First-principles data

Formula & Symmetry & Method & Lattice mismatch strain on Si(111) (best symmetry-preserving match) [%] & Smallest commensurate supercell area on Si(111) with at most 2% strain [Å²] & Epitaxial strain on Si(111) (best simple symmetry-preserving lattice match) [%] & Lattice mismatch strain with Si(111) at the best simple match [%] \\
\hline
ScAlCO & P6$_3$mc, #186 & r2SCAN & 2.8 & 116 & 18.7 & 18.7 \\